formula  symmetry  theory  onset of strong absorption (10 per μm) [eV]  reflectance at 589 nm [%]  refractive index at 589 nm  extinction coefficient at 589 nm  refractive index at 193 nm  extinction coefficient at 193 nm  measured
NbKO₃  Pm3̄m, cubic  HISS  4.432  14.62  2.238  0.000  2.357  1.331  NbKO3 (Amm2): refractive index 2.3
VPO₅  P4/nmm, tetragonal  r2SCAN+D3(BJ)  2.405  20.06  2.610  0.165  1.677  1.079  -